Crystal & Space group & Functional & Elastic constant C$_{44}$ [GPa] & Elastic constant C$_{55}$ [GPa] & Elastic constant C$_{66}$ [GPa] & Elastic constant C$_{15}$ [GPa] & Elastic constant C$_{25}$ [GPa] & Elastic constant C$_{35}$ [GPa] \\
\hline
MgMnV$_2$O$_6$ & Cm, No. 8 & r²SCAN+U & 79.5 & 36.5 & 34.2 & -17.6 & -6.9 & -28.2 \\